Fe₂AuAl₃ (space group P4/mmm, No. 123) by r²SCAN => field gradient Vzz (Fe) 2.38 ×10²¹ V/m², field gradient's asymmetry (Fe) 0.00
orthorhombic-I HfO2 (space group Pbca), Hf vacancy, in the growth that favours it most by r2SCAN with HSE06 band edges => formation energy with Fermi level at valence band top (charge -3) 12.20 eV, formation energy with Fermi level at valence band top (charge -4) 14.30 eV
Hf₆C (space group P-31m, No. 162) by r²SCAN => interband ε2 (0.5 eV) 48, interband ε2 (0.75 eV) 39, interband ε2 (1 eV) 34, interband ε2 (1.25 eV) 25, interband ε2 (1.5 eV) 23, interband ε2 (2 eV) 20
MgGe₀.₇₅Si₀.₂₅As₂ (space group I-42d, No. 122), configurationally random alloy by r²SCAN => volume 24.3 Å³/atom
ReMnB₄ (space group P-6m2, No. 187) by r²SCAN => theoretical band gap 0.00 eV
Lu(OH)₂Cl (space group Pnma, No. 62) by r2SCAN+rVV10 => vibrational free energy (50 K) 139 meV/atom, vibrational free energy (100 K) 138 meV/atom, vibrational free energy (200 K) 129 meV/atom, vibrational free energy (298 K) 114 meV/atom, vibrational free energy (600 K) 36 meV/atom, vibrational free energy (1000 K) -115 meV/atom
(111)-oriented NbSi surface (space group Cmcm, No. 63) by r²SCAN => adsorption energy of H by r2SCAN 0.004 eV
SrIn2SnO6 (space group R3) by BLYP (remark: doubtful: it includes the strain energy of another functional's geometry) => formation energy -1.79 eV/atom
K₄AsBr (space group I4₁/amd, No. 141) by r2SCAN+rVV10 => electron density of states mass 0.22 m_e, effective density of conduction states at 300 K 2.6e+18 per cm³, distance to the next conduction band 1.12 eV, hole mass 3.1 m_e, hole density of states mass 6.3 m_e, effective density of valence states at 300 K 4e+20 per cm³
Ca₂Ir₄ZnAs₃ (space group P-4m2, No. 115) by r²SCAN => volume 17.7 Å³/atom
Pb₄Cd₂Se₅Te (space group P-3m1, No. 164), neutral Pb-site vacancy (V_Pb) (site 2 of 2), 36-atom supercell, referenced to the pure elements by r2SCAN+rVV10 => formation energy 2.27 eV
GeF2 (space group P212121) by r2SCAN+rVV10 => mean Bader charge (Ge) 1.54 e, mean Bader charge (F) -0.77 e